Computed values

Im-3m W(110) on P63/mmc BaAgSb(10-10)
functional: r²SCAN+rVV10
shortest distance across: 2.71 Å
interface dipole: 1.22 eV

AgAl(Te1−xSx)2 (x = 0.25) (I-42d, no. 122), configurationally random alloy
functional: HSE06
calculated band gap with spin-orbit coupling: 1.97 eV
calculated gap bowing: 1.57 eV